{"formula": "Cu5Ge", "sg": "R32", "xc": "LDA", "density of states within about 0.2 eV of the Fermi energy [states/eV per atom]": 0.272}
{"formula": "V2MoSi", "sg": "Ama2, no. 40", "case": "(110) face, 9.6 Å film", "xc": "r²SCAN", "density of states within about 0.2 eV of the Fermi energy [states/eV per atom]": 0.870}
{"formula": "TaTiNb5Pd", "sg": "Immm, no. 71", "case": "-1.2% uniaxial strain along [100]", "xc": "GGA-PBEsol", "density of states within about 0.2 eV of the Fermi energy [states/eV per atom]": 1.246, "E(ε) − E(0) [meV/atom]": 1.068, "tension-positive uniaxial stress [GPa]": -1.836}
{"formula": "FePt4Ni2Pd", "sg": "Pm, no. 6", "xc": "LDA", "density of states within about 0.2 eV of the Fermi energy [states/eV per atom]": 1.246, "spin polarisation near the Fermi level [%]": -47.83, "highest spin magnetic moment among all atomic sites [Bohr magnetons]": 2.979}